DFT results

When KVO2F [Pmm2] is calculated with r2SCAN, the unit cell volume (5 atoms) is 70.80 Å³.
We ran r2SCAN+rVV10 on CoNb4Te4 [Pbam] and found that its unit cell volume (36 atoms) is 935.6 Å³.
When gallium(II) sulfide [R3m] is calculated with PBE+D3, the unit cell volume (hexagonal axes) is 265.5 Å³ and the number of atoms in the cell is 12.
We ran PBEsol on iron tetraboride [Pnnm] and found that its unit cell volume (Z = 2) is 70.38 Å³.
When aluminum diboride [P6/mmm] is calculated with PBEsol, the unit cell volume is 25.41 Å³, the number of formula units Z is 1 and the volume per atom is 8.470 Å³.
When Cr2SnS4 [Imma] is calculated with r2SCAN, the unit cell volume (28 atoms) is 560.6 Å³.
When TiNi2B2 [I4/mmm] is calculated with SevenNet-l3i5 (machine-learned potential), the unit cell volume (10 atoms) is 94.85 Å³ and the volume per atom is 9.485 Å³.
We ran MACE-MPA-0 (machine-learned potential) on Pt2Pd8Sn [C2/m] and found that its unit cell volume (Z = 2) is 347.0 Å³ and its volume per atom is 15.77 Å³.
When gamma-copper(I) iodide is calculated with PBEsol, the unit cell volume is 209.9 Å³ and the number of formula units Z is 4.
We ran PBEsol on cubic antiperovskite Ba3NAs and found that its unit cell volume is 152.7 Å³ and its number of formula units Z is 1.
We ran r2SCAN+rVV10 on LaIn3Se6 [P21/m] and found that its unit cell volume is 511.0 Å³ and its number of formula units Z is 2.
When GeSi3O8 [P2/m] is calculated with PBEsol, the unit cell volume is 98.91 Å³, the number of formula units Z is 1 and the volume per atom is 8.243 Å³.
We ran PBE on SmB5P [P4mm] and found that its unit cell volume (Z = 1) is 81.47 Å³.
We ran HISS on Cs2PdH4 [I4/mmm] and found that its unit cell volume (14 atoms) is 347.3 Å³.
We ran MACE-MPA-0 (machine-learned potential) on 1T-PdSe2 [P-3m1] and found that its unit cell volume is 61.22 Å³ and its number of formula units Z is 1.
When Ag8Sn3 [C2/m] is calculated with PET-MAD-S 1.6 (machine-learned potential), the unit cell volume is 422.0 Å³ and the number of atoms in the cell is 22.